AcMo(PO4)2 [P-3] was studied in r²SCAN+U, where its closest P–O contact distance equals 1.54 Å, its closest Mo–O contact distance equals 2.11 Å and its closest Ac–O contact distance equals 2.75 Å.